DFT results

* amorphous GeSbTe (atomic ratio Ge:Sb:Te = 9:53:38): r²SCAN with HSE06's shift (remark: a learned potential made the glass) refractive index at 1550 nm 5.535
* magnesium hydroxide fluoride [P-3m1]: hybrid DFT (HSE06) calculated band gap 7.2 eV
* LaNiZn2Al [Imm2]: DFT (r2SCAN) color coordinate L* 78, color coordinate a* 1, CIE b* -2, chroma (C*ab) 2
* cubic Th3P4 (110) on top of trigonal SiO2 (01-11): r²SCAN+rVV10 with HSE06 band edges band offset VBM(film) − VBM(substrate) 4.51 eV, band offset CBM(film) − CBM(substrate) -2.81 eV